[GGA-PBEsol] B2 HfCo: net moment per formula unit = 0.67 μB